With MACE-MPA-0 (machine-learned potential), we obtain for Ti2CrN3 (Immm) a cell volume V of 109.4 Å³ and a number of formula units Z of 2.
Calculations on the magnesium zinc oxide MgZn3O4 (Cm, No. 8) with r2SCAN meta-GGA yield a conventional cell volume of 189.6 Å³, a number of formula units Z of 2 and a volume per atom of 11.85 Å³.
Calculations on MgZr6Pb (P-6m2) with r2SCAN meta-GGA yield a cell volume V of 182.0 Å³, a number of formula units Z of 1 and a volume per atom of 22.75 Å³.
With r2SCAN+rVV10, we obtain for the cerium ytterbium selenide CeYbSe3 (Cmcm, No. 63) a volume of the unit cell of 522.8 Å³ and a number of formula units Z of 4.
With HSE06+D3(BJ), we obtain for NbPt2S3Se3 (Cm, No. 8) a volume of the conventional unit cell of 347.6 Å³ and a number of formula units Z of 2.
With r2SCAN meta-GGA, we obtain for LiGeN (P6_3mc, No. 186) a conventional cell volume (6 atoms) of 72.10 Å³.
Calculations on BaCaGe2O6 (Fm-3m, No. 225) with DFT (PBEsol) yield a unit-cell volume of 449.2 Å³ and a number of formula units Z of 4.
With rSCAN, we obtain for wurtzite InN a unit cell volume (Z = 2) of 62.33 Å³ and a volume per atom of 15.58 Å³.
Calculations on SbB5N6 (Amm2, No. 38) with GFN1-xTB (tight binding) yield a unit cell volume of 251.5 Å³ and a number of atoms in the cell of 24.
With PET-OMAD-S (machine-learned potential), we obtain for the scandium aluminum nitride Sc3Al2N5 (C2/m, No. 12) a cell volume V of 201.6 Å³ and a number of formula units Z of 2.
With r2SCAN+rVV10, we obtain for the sodium calcium bismuth oxide Na3CaBiO5 (C2/m, No. 12) a unit-cell volume (Z = 4) of 512.0 Å³.
Calculations on the strontium aluminum oxide Sr3Al2O6 (R32, No. 155) with r2SCAN meta-GGA yield a unit cell volume (hexagonal axes) of 3033 Å³ and a number of formula units Z of 18.
With r2SCAN meta-GGA, we obtain for ZnIn3AsSe4 (P1) a volume of the unit cell of 251.8 Å³, a number of atoms in the cell of 9 and a volume per atom of 27.98 Å³.
Calculations on KTl2LaS3 (P21/m) with r2SCAN+rVV10 yield a cell volume V (Z = 2) of 432.7 Å³.
Calculations on Cd5HgS3Te3 (Pm, No. 6) with Stillinger-Weber (force field) yield a unit cell volume (12 atoms) of 349.2 Å³.
With vdW-DF2, we obtain for NaAlP2Se6 (C2, No. 5) a unit cell volume (20 atoms) of 542.0 Å³ and a volume per atom of 27.10 Å³.
Calculations on BeZnGe2N4 (Aem2) with HSE06 hybrid DFT yield a volume of the unit cell of 328.7 Å³, a number of atoms in the cell of 32 and a volume per atom of 10.27 Å³.
Calculations on the Ni-Au-Ag-In compound NiAuAgIn (I-4m2, No. 119) with DFT (PBEsol) yield a cell volume (Z = 2) of 127.6 Å³.
Calculations on vacancy-ordered double perovskite Cs2SnCl6 with CHGNet 0.3.0 (machine-learned potential) yield a unit cell volume of 1263 Å³ and a number of formula units Z of 4.
Calculations on Sr2TiGeO6 (P4/mmm, No. 123) with r2SCAN meta-GGA yield a unit cell volume of 114.5 Å³ and a number of atoms in the cell of 10.
With MACE-MPA-0 (machine-learned potential), we obtain for μ-phase Ta7Ni6 a cell volume V (hexagonal axes) of 570.6 Å³ and a number of formula units Z of 3.
Calculations on the Ti-Mo compound TiMo7 (P4/mmm, No. 123) with N12 yield a volume of the unit cell of 123.3 Å³ and a number of atoms in the cell of 8.
Calculations on the lead iron bismuth oxide Pb2FeBiO6 (Fm-3m, No. 225) with MS1 (remark: doubtful) yield a volume of the conventional unit cell (Z = 4) of 551.5 Å³.
With revPBE, we obtain for Mn3Zn (I4/mmm) a unit cell volume of 106.9 Å³ and a number of formula units Z of 2.
With LAK, we obtain for RuPtAl2 (P4/mmm) a conventional cell volume of 55.49 Å³, a number of atoms in the cell of 4 and a volume per atom of 13.87 Å³.
Calculations on Cd3SeTe2 (P-3m1, No. 164) with PET-MAD-S 1.6 (machine-learned potential) yield a volume of the unit cell of 158.4 Å³ and a number of formula units Z of 1.
With r2SCAN meta-GGA, we obtain for the cadmium tin antimonide CdSnSb2 (Amm2, No. 38) a volume of the unit cell of 1127 Å³ and a number of formula units Z of 8.
Calculations on cubic LaAlO3 with MACE-MPA-0+D3(BJ) (machine-learned potential) yield a unit cell volume (Z = 1) of 54.40 Å³.
With HSE06 hybrid DFT, we obtain for Zr6Se3S (Amm2, No. 38) a unit-cell volume (20 atoms) of 430.8 Å³.
With SevenNet-l3i5+D3(BJ) (machine-learned potential), we obtain for matlockite-type BiOBr a volume of the unit cell of 123.9 Å³, a number of atoms in the cell of 6 and a volume per atom of 20.65 Å³.
Calculations on La3Au3AlGa5 (Cm) with PET-OMat-S (machine-learned potential) yield a cell volume of 538.4 Å³ and a number of atoms in the cell of 24.
With r2SCAN meta-GGA, we obtain for B7N2P4As (R3m) a unit cell volume (hexagonal axes) of 435.6 Å³ and a number of atoms in the cell of 42.